Calculated properties

r²SCAN gives Heusler Ru2HfSn in Fm-3m an E_above_hull of 0.0 meV atom⁻¹, an E_coh of 6.24 eV atom⁻¹, a N(EF) of 0.03 per eV per atom, a bare electronic specific heat coefficient γ of 0.32 mJ/(mol K²), a D_calc of 12.63 g/cm^3 and a ΔEf with SOC of -0.685 eV atom⁻¹.